Q: What does r²SCAN shifted to the HSE06 gap give for CuInSeS (Cc, #9)?
A: The refractive index along c* at a wavelength of 589 nm is 2.98, the refractive index at 589 nm for light polarized along b is 3.04 and the n<sub>a</sub>(589 nm) is 3.04.

Q: What does r²SCAN+U give for Ca<sub>2</sub>MnNpO<sub>6</sub> (R-3, #148)?
A: The ΔH<sub>f</sub> is -2.99 eV per atom.

Q: What does r²SCAN give for AgPbSeF (P4/nmm, #129)?
A: The volume is 20.3 A^3/atom.

Task: estimate the r²SCAN+rVV10 shifted to the HSE06 gap result for FeIn2Se4 (I-4).
Answer: computed onset energy in excess of the band gap E<sub>g</sub> 0.06 eV, energy at which direct absorption first reaches 10 per micrometre 3.14 eV, direct optical absorption coefficient α at λ = 589 nm 0.00 per μm and ideal solar cell efficiency for a 0.5 μm thick absorber with direct absorption only 18.3 %